DFT results

[r2SCAN] hexagonal K3Co2H9 [P63/mmc, no. 194]: unit cell volume (Z = 2) = 365.4 Å³
[rVV10] trigonal TaSnS3Se [P3m1, no. 156]: cell volume V = 133.9 Å³, number of atoms in the cell = 6